Calculated properties

Crystal  Space group  System  Method  Remark  Formation energy (EF = Eg/2) [eV]
rhombohedral K4Er3ScO8  #166  potassium vacancy, 3a position (0, 0, 0), optimal growth conditions for forming this defect  r2SCAN with HSE06 band edges  further charges may be stable  -0.56
monoclinic CaGa2O4  -  oxygen vacancy, 4e (0.03, 0.53, 0.82), under optimal growth conditions for forming this defect  r2SCAN with HSE06 band edges  further charges may be stable  0.21
MgAl2O4 spinel  Fd-3m  O vacancy, in the growth that favours it most  r2SCAN with HSE06 band edges  further charges may be stable  1.03
Ba3P2Se8  P21/c  Pm on Ba's site, site 4e at 0.08 0.01 0.15, in the growth that favours it most  r2SCAN+rVV10 with HSE06 band edges  further charges may be stable  1.17
tetragonal BaMgAsF  #129  magnesium vacancy, in the growth limit that most favours this defect  r2SCAN with HSE06 band edges  further charges may be stable  1.19
α-Mg3Bi2  P-3m1  Te on Bi's site, in the growth that favours it most  r2SCAN+rVV10 with HSE06 band edges  -  0.22
orthorhombic Ca2SiSe4  #62  selenium vacancy, 8d (0.17, 0.54, 0.26), at the defect's most favourable chemical potentials  r2SCAN+rVV10 with HSE06 band edges  further charges may be stable  2.31
Ge2S3  Pnma  interstitial H, in the growth that favours it most  r2SCAN+rVV10 with HSE06 band edges  further charges may be stable  0.93
orthorhombic InGaS3  #36  sulfur antisite on the gallium site, in the growth limit that most favours this defect  r2SCAN+rVV10 with HSE06 band edges  -  1.65
monoclinic Rb2Na3ReO6  #12  rubidium vacancy, in the growth limit that most favours this defect  r2SCAN with HSE06 band edges  -  0.93
orthorhombic BaP10  #36  phosphorus vacancy, 4a position (0, 0.45, 0.94), optimal growth conditions for forming this defect  r2SCAN with HSE06 band edges  further charges may be stable  0.91
monoclinic Sr2Hf3O8  #12  oxygen self-interstitial, in the growth limit that most favours this defect  r2SCAN with HSE06 band edges  -  1.56
ZnIn2Se2S2  P1  S vacancy, site 1a at 0.62 0.09 0.75, in the growth that favours it most  r2SCAN+rVV10 with HSE06 band edges  -  1.39
Mg3BN3  P4/mmm  Be on B's site, in the growth that favours it most  r2SCAN with HSE06 band edges  -  0.60
hexagonal diamond Si  P63/mmc  interstitial H, in the growth that favours it most  r2SCAN with HSE06 band edges  -  2.26
LaB3O6  C2/c  Cl on O's site, site 8f at 0.2 0.42 0.5, in the growth that favours it most  r2SCAN with HSE06 band edges  -  2.08
diopside-type CaMgGe2O6  -  magnesium vacancy, in the growth limit that most favours this defect  r2SCAN with HSE06 band edges  further charges may be stable  3.49
BiCuPtS3  P212121  Mg on Cu's site, in the growth that favours it most  r2SCAN with HSE06 band edges  further charges may be stable  0.48
rhombohedral MgS  #160  hydrogen interstitial, in the growth limit that most favours this defect  r2SCAN with HSE06 band edges  -  2.07
tetragonal SrTe3O8  #84  carbon substituting for oxygen, Wyckoff position 8k (0.19, 0.59, 0.19), at the defect's most favourable chemical potential limit  r2SCAN with HSE06 band edges  further charges may be stable  6.26
monoclinic Ca2BiF  #14  fluorine self-interstitial, in the growth limit that most favours this defect  r2SCAN+rVV10 with HSE06 band edges  further charges may be stable  0.97
trigonal CaMg2As2  #164  arsenic self-interstitial, in the growth limit that most favours this defect  r2SCAN with HSE06 band edges  further charges may be stable  2.71
rhombohedral Al6Ge5  #167  phosphorus substituting for germanium, Wyckoff 12c, x = 0, y = 0, z = 0.14, in the chemical potential limit that most favors the defect  r2SCAN with HSE06 band edges  -  0.88
Cu2Al2TeS3  C2  Mg on Cu's site, in the growth that favours it most  r2SCAN with HSE06 band edges  further charges may be stable  0.67